Calculated properties

As2CaP2Pd2 (Immm, No. 71) was studied in revTPSS (remark: doubtful: it includes the strain energy of another functional's geometry), where its energy of mixing from CaPd2P4 and CaPd2As4 in the I4/mmm structure equals 30.11 meV/atom.